PBEsol+DMFT gives SnCu2Ni [Amm2] (same cell size and shape as AgCu2Sn) a Sommerfeld coefficient of 7.152 mJ/(mol K²).
PBEsol+DMFT predicts that W2MoB6 [R-3m] has a Sommerfeld coefficient of 8.721 mJ/(mol K²).
PBEsol+DMFT predicts that the CuNi4 (110) surface [I4/m] (3.9 Å thick layer) has a Sommerfeld coefficient of 152.90 mJ/(mol K²).
PBEsol+DMFT gives RhSrGe3 [I4mm] a Sommerfeld coefficient of 4.195 mJ/(mol K²).
PBEsol+DMFT predicts that L10 CoPt [P4/mmm] has a Sommerfeld coefficient of 44.80 mJ/(mol K²).
PBEsol+DMFT gives CrFeCoGa [F-43m] a Sommerfeld coefficient of 67.96 mJ/(mol K²).
PBEsol+DMFT gives Co3PdSe4S4 [C2/m] a Sommerfeld coefficient of 13.02 mJ/(mol K²).
PBEsol+DMFT predicts that Ru3CoY2P4 [C222] (+1% (001) biaxial strain) has a Sommerfeld coefficient of 21.06 mJ/(mol K²).
PBEsol+DMFT gives HfNbB2 [Amm2] a Sommerfeld coefficient of 3.420 mJ/(mol K²).
PBEsol+DMFT predicts that Sn2Co4Mo3 [P-3m1] has a Sommerfeld coefficient of 94.86 mJ/(mol K²).
PBEsol+DMFT gives Ru2B3 [P63/mmc] ([11-20]–[0001] shear strain: +3.38%) a Sommerfeld coefficient of 2.545 mJ/(mol K²).
PBEsol+DMFT gives the Ni2PtRh (110) surface [P4mm] (3.8 Å thick layer) a Sommerfeld coefficient of 37.836 mJ/(mol K²).
PBEsol+DMFT gives Ti2ZrN [C2/m] a Sommerfeld coefficient of 3.996 mJ/(mol K²).
PBEsol+DMFT predicts that Ni2Co2GeSi [P4mm] has a Sommerfeld coefficient of 24.000 mJ/(mol K²).
PBEsol+DMFT predicts that VZrHfTe6 [Cm] has a Sommerfeld coefficient of 55.431 mJ/(mol K²).
PBEsol+DMFT gives Sc4CoCu2Ga [R-3m] (-2.4% biaxial strain in the (10-10) plane) a Sommerfeld coefficient of 11.008 mJ/(mol K²).
PBEsol+DMFT gives the Ga5MoSc2 (100) surface [I4mm] (6.1 Å thick layer) a Sommerfeld coefficient of 9.920 mJ/(mol K²).
PBEsol+DMFT gives a (100)-oriented slab of Ni2PtCo3 (~11 Å thick, indexed on the ordered crystal's axes, outermost Ni replaced by Cu) a Sommerfeld coefficient of 113.58 mJ/(mol K²).
PBEsol+DMFT predicts that AgCo3Ca2 [R-3m] has a Sommerfeld coefficient of 168.42 mJ/(mol K²).
PBEsol+DMFT predicts that NiZnGa [P42/mmc] has a Sommerfeld coefficient of 2.652 mJ/(mol K²).
PBEsol+DMFT gives ScNbSi [P4/nmm] a Sommerfeld coefficient of 10.011 mJ/(mol K²).
PBEsol+DMFT predicts that the Fe2YGeP (100) surface [I4mm] (5.8 Å thick layer) has a Sommerfeld coefficient of 37.230 mJ/(mol K²).
PBEsol+DMFT predicts that a (110) film of Ti3W2Zn (about 9 Å thick, with Hf for the outermost Ti) has a Sommerfeld coefficient of 13.980 mJ/(mol K²).
PBEsol+DMFT predicts that Mo2WO8 [P-3m1] (+3% biaxial strain in (001), no Poisson relaxation) has a Sommerfeld coefficient of 11.47 mJ/(mol K²).